DFT results

## GaAs containing 10^18.5 Be atoms/cm³, grown at 520 °C and anion richness 0.5 (0 = anion-poor, 1 = anion-rich)
VASP (PBEsol) results
log10 of the holes per cm³: 18.50
supersaturation: -0.642 eV

## Fe2RhSi in P4/nmm
r2SCAN results
density: 8.45 g/cm³
cohesive energy: 5.33 eV/atom
states at Fermi level: 0.266 per eV per atom

## PbHg2I6 in P1
optB86b-vdW, at 0 K, by one route results
spontaneous polarisation: 23.9 μC/cm²

## rock-salt ThC in Fm-3m
r2SCAN results
volume: 19.3 Å³ per atom

## CdMgO2 in P4/nmm
LDA results
density of states within about 0.2 eV of the Fermi level: 0.121 states/eV per atom

## TiVSn in P-3m1, double counting: fixed, kelvin: 600
PBEsol+DMFT at 600 K with a fixed double counting results
magnetic ions' share of the states at the poorer edge of the gap by DMFT, taken as 0 if there is no gap or a wide band sets it: 0.0 %

## GaAs, under uniaxial strain of +1.5% in the [001] direction
PET-OMAD-S+D3(BJ) (machine-learned potential) results
mean lattice thermal conductivity at 300 K: 33.98 W/(m K)
lattice thermal conductivity across the c axis at 300 K: 33.60 W/(m K)
lattice thermal conductivity along the c axis at 300 K: 34.74 W/(m K)
mean lattice thermal conductivity at 300 K with a single isotope of each element: 34.63 W/(m K)
experimental value: unstrained GaAs (F-43m): thermal conductivity 0.46 W/(cm K) (300 K), thermal conductivity 46 W/(m K) (typical value)

## NaCdAs in Pnma
r2SCAN results
electron effective mass: 0.04 electron masses

## ScTiFe3Ge in P63mc, double counting: fixed, kelvin: 600
PBEsol+DMFT at 600 K with a fixed double counting, paramagnetic results
paramagnet's gap by DMFT: 0.0 eV
mass enhancement by DMFT: 2.7
electronic heat capacity coefficient γ by DMFT, per formula unit: 117.9 mJ/(mol K²)
paramagnet's largest lasting local moment along one axis by DMFT: 1.1 μB
largest instantaneous local moment along one axis by DMFT: 2.05 μB

## Pb2V2O7 in P21/c
r²SCAN+rVV10 results
density: 6.50 g/cm³
energy above competing phases: -20 meV/atom
cohesive energy: 5.50 eV/atom
experimental value: density 6.31 g/cm³ (chervetite, measured specific gravity)

## TiSTe, sheet, +0.75% uniaxial strain in its plane, at right angles to a shortest lattice vector
PBEsol results
density of states within about 0.2 eV of the Fermi level: 0.302 states/eV per atom
energy relative to the unstrained cell: 0.188 meV/atom
uniaxial stress, positive in tension: 0.453 N/m

## Sr2Mn2O5 in Pbam
r²SCAN+U results
density: 5.35 g/cm³
energy above competing phases: -20 meV/atom

## SrY2Se4 in P2/m
r²SCAN+rVV10 results
magnetic moment: 0.00 μB per atom

## Ba2AlNbO6 in Fm-3m
r2SCAN results
density: 6.42 g/cm³
energy above competing phases: 11 meV/atom
cohesive energy: 6.33 eV/atom

## CdInGaTe4 in I-4
PET-OMAD-S (machine-learned potential) results
shear modulus (Hill average): 16.66 GPa
Young's modulus (Hill average): 41.45 GPa
elastic constant C11: 38.44 GPa
elastic constant C12: 18.74 GPa
elastic constant C13: 21.05 GPa
elastic constant C33: 46.01 GPa

## Ta2BeSi in Amm2
PBEsol results
density: 12.02 g/cm³
states at Fermi level: 0.22 per eV per atom

## 2H-LiNbS2
PET-OMAD-S (machine-learned potential) results
elastic constant C44: 47.05 GPa
Poisson's ratio (Hill average): 0.229
longitudinal speed of sound in a polycrystal: 5.848 km/s
transverse speed of sound in a polycrystal: 3.468 km/s
elastic Debye temperature: 459.9 K

## HfTaGe in P4/nmm
PBE results
density: 12.91 g/cm³
cohesive energy: 6.64 eV/atom
states at Fermi level: 0.39 per eV per atom

## LiCaLaCl6 in P3
r²SCAN, of the electrons alone, at long wavelengths results
birefringence: 0.026
refractive index: 1.859

## Li2PtGe in F-43m
PBEsol results
resistivity at 300 K of a square wire 8 nm wide: 22.6 μΩ cm

## NbReO6 in I4
a switching path (energies and Berry phases in r²SCAN+rVV10) results
ideal switching field: 7.4 MV/cm

## KMnP in P4/nmm
r²SCAN+rVV10 results
density: 3.11 g/cm³
cohesive energy: 3.34 eV/atom

## V2O2N in C2/c
r2SCAN results
largest atomic moment: 1.19 μB
magnetisation: 0.71 T
size of the spin polarisation at Fermi level: 100 %
lead of parallel spins over the best other order: 24 meV per magnetic atom

## BaB2C5 in C2
PBEsol results
density: 3.45 g/cm³